Within r2SCAN meta-GGA, La2MgNi2 [P4/mbm] is found to have a formation energy per atom of -0.25 eV atom⁻¹.
cubic Cu7Mn [Fm-3m] was studied in r2SCAN + spin-orbit coupling, where its MAE/V equals -0.17 MJ/m³ and its magnetocrystalline anisotropy energy equals -0.098 meV per magnetic atom.
Within HSE06 hybrid DFT, trigonal W2NiCoAs4 [P-3m1] is found to have a volume per atom of 14.8 A^3/atom.
monoclinic Ta2FeS6 [Cm] was studied in r2SCAN+rVV10, where its mean onsite force constant of the iron atoms equals 262 N/m, its mean onsite force constant of the tantalum atoms equals 352 N/m and its mean onsite force constant of the sulfur atoms equals 187 N/m.
Within r2SCAN meta-GGA, tetragonal AuCu4Pt3 [I4/mmm] is found to have a shear modulus of elasticity of 60.0 GPa, a Young's modulus (Y) of 164 GPa, a Poisson coefficient of 0.36, a ρ_calc of 15.7 g cm⁻³, a bulk modulus (K) of 199 GPa and a Ranganathan–Ostoja-Starzewski anisotropy index of 1.9.
Within r2SCAN meta-GGA, HfZr7 [Immm] is found to have an average partial charge on hafnium by Bader partitioning of 0.20 e and an average partial charge on zirconium by Bader partitioning of -0.03 e.
As substituting for S (site 4 of 4) in Ta2NbWS8 [Pmm2] (1 in 32) was studied in r2SCAN+D3(BJ), where its mean density of states in a window of roughly ±0.4 eV centred on EF equals 0.518 states/eV per atom.
monoclinic SnTlF7 [P21/c] was studied in r2SCAN meta-GGA, where its shear modulus of elasticity equals 32.2 GPa, its Young's modulus (Y) equals 79.7 GPa, its Poisson coefficient equals 0.24, its ρ_calc equals 6.01 g cm⁻³, its bulk modulus (K) equals 47.2 GPa and its Ranganathan–Ostoja-Starzewski anisotropy index equals 1.6.